{"formula": "copper tungsten selenide (Cu2WSe4)", "sg": "I-42m", "xc": "r2SCAN+D4", "total magnetic moment [μB per formula unit]": 0.00}
{"formula": "Cs2SrTe2O7", "sg": "P3m1", "xc": "r2SCAN", "total magnetic moment [μB per formula unit]": 0.00}
{"formula": "TbOH", "sg": "F-43m", "xc": "PBE", "remark": "4f moments left out", "total magnetic moment [μB per formula unit]": 0.00}
{"formula": "cubic FeBaO3", "xc": "r2SCAN+rVV10", "total magnetic moment [μB per formula unit]": 4.0}
{"formula": "AuFeLi2As2", "sg": "P-4m2", "xc": "r2SCAN", "total magnetic moment [μB per formula unit]": 0.00}
{"formula": "PuCoRbCl6", "sg": "P312", "xc": "r2SCAN+U", "total magnetic moment [μB per formula unit]": 2.00}
{"formula": "TaCu2TlS4", "sg": "Ama2", "xc": "r2SCAN", "total magnetic moment [μB per formula unit]": 0.00}
{"formula": "Li3YAu12", "sg": "Im-3m", "xc": "r2SCAN", "total magnetic moment [μB per formula unit]": 0.00}
{"formula": "SnNaP", "sg": "P63mc", "xc": "HSE06+D3", "total magnetic moment [μB per formula unit]": 0.00}
{"formula": "InPtMg", "sg": "F-43m", "xc": "r2SCAN", "total magnetic moment [μB per formula unit]": 0.00}
{"formula": "W8Ta", "sg": "I4/mmm", "xc": "vdW-DF-cx", "total magnetic moment [μB per formula unit]": 0.00}
{"formula": "Ir4MnSc", "sg": "F-43m", "xc": "rMS-RPBEl", "remark": "not the ground state", "total magnetic moment [μB per formula unit]": 4.83}
{"formula": "NiCo3Fe8", "sg": "C2/m", "xc": "HSE06", "remark": "another spin order may be lower", "total magnetic moment [μB per formula unit]": 31.29}
{"formula": "In3CaN4", "sg": "P-43m", "xc": "r2SCAN+rVV10", "remark": "the magnetic order is undecided", "total magnetic moment [μB per formula unit]": 1.00}
{"formula": "ReY3B7", "sg": "Cmcm", "xc": "r2SCAN+rVV10", "total magnetic moment [μB per formula unit]": 0.00}
{"formula": "CuGa3As2Te2", "sg": "P-4m2", "xc": "r2SCAN", "total magnetic moment [μB per formula unit]": 0.00}